Q: What does DFT (LDA) give for C14 ZrMn2 (P63/mmc) (remark: doubtful)?
A: The unit-cell volume (Z = 4) is 160.5 Å³.

Q: What does DFT-PBE give for orthorhombic OsB2 (Pmmn)?
A: The unit cell volume is 55.61 Å³ and the number of atoms in the cell is 6.

Q: What does DFT-PBEsol give for L10 CoPd?
A: The cell volume V is 25.50 Å³ and the number of formula units Z is 1.

Task: estimate the DFT (r2SCAN) result for Ag₂O₆TcU (R3̄).
Answer: cell volume (hexagonal axes) 383.7 Å³ and number of formula units Z 3

Task: estimate the r2SCAN+rVV10 result for ordered Hg₀.₅Cd₀.₅Se (P3m1).
Answer: cell volume V (4 atoms) 114.9 Å³

Task: estimate the HSE06+D3 result for C4H8N2O2Se (P-1).
Answer: unit-cell volume (34 atoms) 336.5 Å³

Q: What does DFT (r2SCAN) give for Ag₄Cu₅ (I4/mmm)?
A: The volume of the unit cell is 254.2 Å³ and the number of atoms in the cell is 18.

Task: estimate the GFN1-xTB (tight binding) result for CNTiV (R3m).
Answer: cell volume (hexagonal axes, 12 atoms) 105.0 Å³ and volume per atom 8.752 Å³